First-principles data

| compound | space group | theory | remark | relative energy E_rel (reference: Pmma ordering) [meV per atom] |
|---|---|---|---|---|
| CaUSi4 | I-4m2 | r2SCAN meta-GGA | doubtful: it includes the strain energy of another functional's geometry | -3.640 |